Compound & Space group & Theory & Result \\
\hline
Cs1 F1 I2 Pb1 & P4/mmm, No. 123 & r2SCAN shifted to the HSE06 gap + SOC & calculated onset above band gap 0.07 eV; onset of direct absorption at 10 per μm 2.40 eV; direct absorption at 589 nm 5.9 per μm; efficiency of an ideal solar cell 0.5 μm thick by direct absorption 30.0 % \\
Cr1 In1 Se3 & Pnma, No. 62 & r2SCAN+rVV10 shifted to the HSE06 gap & calculated onset above band gap 0.28 eV; onset of direct absorption at 10 per μm 2.41 eV; direct absorption at 589 nm 2.0 per μm; efficiency of an ideal solar cell 0.5 μm thick by direct absorption 18.7 % \\
F1 K1 S2 Zr1 & P2₁/m, No. 11 & r2SCAN shifted to the HSE06 gap & calculated onset above band gap 0.25 eV; onset of direct absorption at 10 per μm 2.91 eV; direct absorption at 589 nm 0.00 per μm; efficiency of an ideal solar cell 0.5 μm thick by direct absorption 6.4 % \\
K1 Na4 Sb3 Sn1 & P2₁/c, No. 14 & r2SCAN+rVV10 shifted to the HSE06 gap & calculated onset above band gap 0.35 eV; onset of direct absorption at 10 per μm 1.58 eV; direct absorption at 589 nm 25 per μm; efficiency of an ideal solar cell 0.5 μm thick by direct absorption 21.3 % \\
Cs1 K2 P4 Rb2 & C2/m, No. 12 & r2SCAN+rVV10 shifted to the HSE06 gap & calculated onset above band gap 0.36 eV; onset of direct absorption at 10 per μm 0.93 eV; direct absorption at 589 nm 1.4 per μm; efficiency of an ideal solar cell 0.5 μm thick by direct absorption 13.8 % \\
Ce3AgS6 & Cmc21 & r2SCAN shifted to the HSE06 gap & calculated onset above band gap 0.04 eV; direct absorption at 589 nm 27 per μm; efficiency of an ideal solar cell 0.5 μm thick by direct absorption 1.7 % \\
Ag1 Ca1 S1 Te2 Y1 & Cmcm, No. 63 & r2SCAN+rVV10 shifted to the HSE06 gap & calculated onset above band gap 0.55 eV; onset of direct absorption at 10 per μm 2.84 eV; direct absorption at 589 nm 1.7 per μm; efficiency of an ideal solar cell 0.5 μm thick by direct absorption 15.5 % \\
LiAgCuF6 & C2/c & r2SCAN shifted to the HSE06 gap & calculated onset above band gap 0.09 eV; onset of direct absorption at 10 per μm 2.95 eV; direct absorption at 589 nm 0.00 per μm; efficiency of an ideal solar cell 0.5 μm thick by direct absorption 7.8 % \\